Compound; Symmetry; Theory; Result
SbAsSe3; P2_1/m; r²SCAN+rVV10; "mean Bader atomic volume of antimony 22.5 Å³; mean Bader atomic volume of arsenic 20.1 Å³; mean Bader atomic volume of selenium 29.1 Å³"
BiAu4Ag8; Pmm2; DFT (r2SCAN); "mean Bader atomic volume of silver 17.2 Å³; mean Bader atomic volume of gold 20.3 Å³; mean Bader atomic volume of bismuth 29.4 Å³"